Computed values

CrV2Te4 [Cm, no. 8]; r²SCAN; volume of the unit cell 347.3 Å³; number of formula units Z 2
CuInBr4 [I-4, no. 82]; PET-OMAD-S+D3(BJ) (machine-learned potential); volume of the unit cell 328.2 Å³; number of formula units Z 2
MnCoGa [I4mm, no. 107]; PET-OMat-S (machine-learned potential); volume of the unit cell 76.56 Å³; number of atoms in the cell 6; volume per atom 12.76 Å³
spinel Mn2FeO4 [I4_1/amd, no. 141]; r²SCAN+U; volume of the unit cell (Z = 4) 307.4 Å³